Zr7Zn (space group Fm-3m); r2SCAN; cell volume V: 709.8 Å³; number of atoms in the cell: 32
Au₆CuAl₂ (space group C2/m, no. 12); MACE-MPA-0 (machine-learned potential); conventional cell volume: 304.7 Å³; number of atoms in the cell: 18
Sr3ZnO (space group Pm-3m); HSE06; volume of the conventional unit cell (5 atoms): 139.8 Å³; volume per atom: 27.96 Å³
Mn₂FeNi (space group Pmm2, no. 25); MEAM (force field); volume of the conventional unit cell (Z = 1): 47.69 Å³
Bi5Sb3O16 (space group P-1); HSE06; volume of the unit cell (24 atoms): 324.5 Å³
ZrWO₄ (space group I4₁/amd, no. 141); r2SCAN+U; volume of the conventional unit cell: 253.9 Å³; number of atoms in the cell: 24
Li₄Sb₂S₅ (space group C2/m, no. 12); r2SCAN; unit cell volume: 463.5 Å³; number of atoms in the cell: 22
LiPbSeI (space group R3m, no. 160); r2SCAN; unit cell volume (hexagonal axes): 346.7 Å³; number of formula units Z: 3